Simulation summary

Zr2IrZn in Fm-3m was studied in r2SCAN meta-GGA, where its volume of the conventional unit cell equals 290.4 Å³ and its number of atoms in the cell equals 16.
Within r2SCAN meta-GGA, tetragonal Ba2Fe2OS2F2 in I4/mmm is found to have a volume of the conventional unit cell (18 atoms) of 324.0 Å³ and a volume per atom of 18.00 Å³.
monoclinic C2NS2Cl3 in P2_1/m was studied in r2SCAN+D4, where its volume of the conventional unit cell equals 342.9 Å³, its number of formula units Z equals 2 and its volume per atom equals 21.43 Å³.
Within r2SCAN+SOC, tetragonal Hf2Sn2SeS in P4mm is found to have a volume of the conventional unit cell of 126.1 Å³ and a number of atoms in the cell of 6.
Within GFN1-xTB (tight binding), orthorhombic ZrTi3N4 in Pmmm is found to have a volume of the conventional unit cell of 75.46 Å³ and a number of formula units Z of 1.
tetragonal CaMgAsH in P4/nmm was studied in r2SCAN+rVV10, where its volume of the conventional unit cell equals 145.0 Å³ and its number of atoms in the cell equals 8.
Within DFT (PBEsol), monoclinic Ba4Tl3InBiAs3 in Cm is found to have a volume of the conventional unit cell (24 atoms) of 818.0 Å³.
zinc-blende GaN in F-43m was studied in PET-MAD-S 1.6 (machine-learned potential), where its volume of the conventional unit cell equals 90.99 Å³ and its number of atoms in the cell equals 8.
tetragonal In2BP3 in I-4m2 was studied in MACE-MPA-0 (machine-learned potential), where its volume of the conventional unit cell equals 251.2 Å³ and its number of atoms in the cell equals 12.
Within PET-OMat-S+D3(BJ) (machine-learned potential), ZnZrI6 in R3 is found to have a volume of the conventional unit cell (hexagonal axes, 24 atoms) of 874.5 Å³.
CoMn in P3m1 was studied in MEAM (force field), where its volume of the conventional unit cell equals 46.51 Å³ and its number of formula units Z equals 2.
Heusler Pd2TiSn in Fm-3m was studied in MS2, where its volume of the conventional unit cell (Z = 4) equals 263.4 Å³.
monoclinic In5GaSb5As in Cm was studied in SevenNet-l3i5+D3(BJ) (machine-learned potential), where its volume of the conventional unit cell equals 788.1 Å³, its number of atoms in the cell equals 24 and its volume per atom equals 32.84 Å³.
Within r2SCAN meta-GGA, orthorhombic ZnVO(AsO4) in Pnma is found to have a volume of the conventional unit cell (32 atoms) of 412.2 Å³.
Within r2SCAN meta-GGA, trigonal Nd2Cd6S9 in P-31m is found to have a volume of the conventional unit cell (Z = 2) of 898.3 Å³.
LuBiO4 in P2/c was studied in HSE06 hybrid DFT (remark: doubtful), where its volume of the conventional unit cell (Z = 2) equals 151.2 Å³.